Computed values

When CaRh3O6 (P21/m) is calculated with HSE, the maximum absolute site-projected moment within O spheres is 0.34 Bohr magnetons and the maximum absolute site-projected moment within Rh spheres is 0.28 Bohr magnetons.
When Ru2B3 on diamond(111) is calculated with r²SCAN, the interfacial energy is 3.40 J m⁻².
We ran r2SCAN+rVV10 on CaZn₂P₂(0001)/zirconium silicate (100) and found that its ideal work of separation (W_sep) is 0.61 J m⁻², its shortest distance across the interface is 2.04 Å and its interfacial dipole energy is 0.10 eV.
We ran r2SCAN+rVV10 on potassium nitrate (112̄0)/sodium selenide (111) and found that its ideal work of separation (W_sep) is 0.28 J m⁻², its shortest distance across the interface is 2.31 Å and its interfacial dipole energy is 0.01 eV.
When Al₃Cu₂ (I4/mmm, tetragonal) is calculated with optB88-vdW, the calculated band-gap energy is 0.00 eV.
When N incorporated on the C sublattice in Al₂CS (P4̄m2, tetragonal) (in the growth regime where the defect forms most readily) is calculated with r2SCAN with HSE06 band edges, the defect formation energy E^f for a mid-gap Fermi level is -0.48 eV.
When P-4m2 AlGaAs2(001) [zincblende (100)] on Pnma BiCuS2(001) is calculated with r2SCAN+rVV10, the ideal work of separation (W_sep) is 0.39 J m⁻², the shortest distance across the interface is 2.40 Å and the interfacial dipole energy is 0.26 eV.
When conduction-band electrons in Ca₄Sb₂Te (I4̄2d, tetragonal) is calculated with r2SCAN+SOC (remark: The undoped crystal's own electrons and holes change the coefficient by 10 μV/K or more up to 10¹⁸ per cm³ at 900 K, and the second set's often at heavier doping and lower temperature too. Those values hang on the gap, and on giving electrons and holes the same relaxation time. r2SCAN usually makes a gap too narrow. HSE06 gives these bands a gap of 1.66 eV), the absolute Seebeck coefficient S(T = 900 K) at doping level N = 1e+18 cm⁻³ is -805 uV/K, the absolute Seebeck coefficient S(T = 900 K) at doping level N = 1e+19 cm⁻³ is -616 uV/K, the absolute Seebeck coefficient S(T = 900 K) at doping level N = 1e+20 cm⁻³ is -418 uV/K and the absolute Seebeck coefficient S(T = 900 K) at doping level N = 1e+21 cm⁻³ is -223 uV/K.
We ran r²SCAN on GaSc₆As₂Se₃ (C2/m, monoclinic) and found that its electric field gradient Vzz at Ga is 4.90 ×10²¹ V/m², its ηQ(Ga) is 0.36, its unsigned quadrupole coupling constant (QCC) of Ga is 20.3 MHz, its highest nuclear quadrupole resonance frequency of gallium is 10.3 MHz, its electric field gradient Vzz at As is 0.51 ×10²¹ V/m² and its ηQ(As) is 0.45.
We ran r2SCAN+SOC on ordered W₀.₅Mo₀.₅Se₂ (P6̄m2, hexagonal) (remark: The undoped crystal's own electrons and holes change the coefficient by 10 μV/K or more up to 10¹⁸ per cm³ at 900 K, and the second set's often at heavier doping and lower temperature too. Those values hang on the gap, and on giving electrons and holes the same relaxation time. r2SCAN usually makes a gap too narrow. HSE06 gives these bands a gap of 1.27 eV) and found that its intrinsic S at T = 600 K (DOS scattering model) is 376 uV/K and its intrinsic S at T = 900 K (DOS scattering model) is 323 uV/K.
When Ba2PuO3N (Immm) is calculated with r²SCAN, the mean atoms-in-molecules (AIM) basin volume for Ba is 25.1 Å³, the mean atoms-in-molecules (AIM) basin volume for Pu is 14.6 Å³, the mean atoms-in-molecules (AIM) basin volume for O is 16.0 Å³ and the mean atoms-in-molecules (AIM) basin volume for N is 13.9 Å³.
We ran r²SCAN on SmTiGe (P4/nmm) (remark: 4f moments left out) and found that its logarithmic derivative of the magnetic moment with respect to volume is 0.42 and its bulk modulus under hydrostatic loading is 84.2 GPa.
We ran r2SCAN+rVV10 on Cs₂GeSe₄ (C2/m, monoclinic) and found that its stiffness matrix element C44 is 4.4 GPa, its stiffness matrix element C55 is 9.9 GPa, its stiffness matrix element C66 is 5.3 GPa, its stiffness matrix element C15 is 3.9 GPa, its stiffness matrix element C25 is 0.9 GPa and its stiffness matrix element C35 is -1.8 GPa.
We ran r²SCAN on AuCuY₂O₄ (P6̄m2, hexagonal) and found that its average Bader charge of Y is 2.24 e, its average Bader charge of Cu is 0.54 e, its average Bader charge of Au is 0.36 e and its average Bader charge of O is -1.34 e.
We ran r²SCAN on the Hf-H pair (Hf_Ge–Hᵢ) in α-quartz germanium dioxide (P3₁21, trigonal) (remark: the host may rearrange around Hf_Ge–H_i(-1); the host may rearrange around H_i(-1)) and found that its association energy (Hf_Ge[0] + Hᵢ[1−] ⇌ (Hf_Ge–Hᵢ)[1−], energy released on pairing) is 0.58 eV.
We ran r2SCAN+U on Fe₂P₅O₁₆ (P2/c, monoclinic) and found that its magnetic polarization J is 0.33 T and its spin polarization at EF is 100 %.
When Hf2TiO5 (C2/m) is calculated with r2SCAN+U, the site magnetic moment (max.) is 1.19 Bohr magnetons and the magnetic polarization J is 0.00 T.
When Al₂Zn₃S₆ (R3, rhombohedral) (for T = 300 K) is calculated with r²SCAN, the a-axis phonon thermal conductivity κph is 12 W/mK, the κL,b is 12 W/mK and the c-axis phonon thermal conductivity kph is 11 W/mK.
We ran r²SCAN on La2Sc4Ge3O2 (I4/mmm) and found that its interband part of Im ε(ω) at a photon energy of 3 eV is 11 and its interband part of Im ε(ω) at a photon energy of 5 eV is 7.6.
We ran r2SCAN+U on cobalt dioxide (C2/m, monoclinic) and found that its density-of-states mass of conduction electrons is 15 m_e, its effective conduction band density of states (300 K) is 1.4e+21 per cm³, its E(next same-spin CB) − E(lowest CB) is 0.01 eV, its mh is 5.3 m_e, its hole density-of-states effective mass is 11 m_e and its effective density of states in the valence band at 300 K is 8.9e+20 per cm³.
When BiSrO₂Br (Cmcm, orthorhombic) is calculated with rev-vdW-DF2, the E_f is -2.07 eV per atom.
We ran r²SCAN on Ge₃MoN₄ (P6₃, hexagonal) and found that its density is 4.03 g/cc, its energy relative to competing phases is 372 meV/atom and its cohesive energy (E_coh) is 4.45 eV per atom.
When the Nb₂CS₂–tin monosulfide monolayer interface is calculated with r2SCAN+rVV10, the unrelaxed separation energy per unit area is 0.408 J m⁻², the out-of-plane spacing between the 2D layer and the electrode is 3.00 Å, the work function Φ of the contact is 5.80 eV and the change in vacuum level upon adsorption of the 2D material is -0.877 eV.
When Ni₆RhFe (Fmmm, orthorhombic) is calculated with MACE-MPA-0 (machine-learned potential), the bulk elastic modulus is 206 GPa.
When Ni₂Hf₃Si₃Ge (Cm, monoclinic) is calculated with r2SCAN-L (remark: doubtful: it includes the strain energy of another functional's geometry), the E_f is -0.65 eV per atom.
When ZnCu₂Zr (F4̄3m, cubic) is calculated with r²SCAN, the real permittivity ε′ at 633 nm is -1.3 and the imaginary part of the dielectric constant at a wavelength of 633 nm is 14.
We ran LDA on ordered Hg₀.₅Cd₀.₅Se₀.₅Te₀.₅ (P3m1, trigonal) (remark: doubtful: it includes the strain energy of another functional's geometry) and found that its E_f is -0.24 eV per atom.
We ran r²SCAN on Al₄Ag₆Sr (P6̄m2, hexagonal) and found that its distance between the nearest silver and aluminum atoms is 2.60 Å and its distance between the nearest strontium and silver atoms is 3.42 Å.
When MgSr₅Se₄S₂ (C2/m, monoclinic) is calculated with MVS, the direction-averaged hole mass mh (harmonic mean) is 0.524 m_e.
We ran HSE06+SOC on conduction-band electrons in Cs₃N₄H₁₂F₃ (I4̄3d, cubic) and found that its absolute Seebeck coefficient S(T = 600 K) at doping level N = 1e+18 cm⁻³ is -478 uV/K, its absolute Seebeck coefficient S(T = 600 K) at doping level N = 1e+19 cm⁻³ is -282 uV/K and its absolute Seebeck coefficient S(T = 600 K) at doping level N = 1e+20 cm⁻³ is -112 uV/K.
When USr₂Rb₃O₆ (C2/m, monoclinic) is calculated with r2SCAN+U, the energy offset ΔE to the next same-spin valence band is 1.46 eV and the splitting between the highest spin-up and highest spin-down valence states is 1.40 eV.
We ran r2SCAN+rVV10 on HfIn₃Sc₃Se₈ (R3̄m, rhombohedral) (remark: without LO-TO splitting) and found that its maximum zone-center phonon frequency (no LO-TO splitting) is 273 cm-1.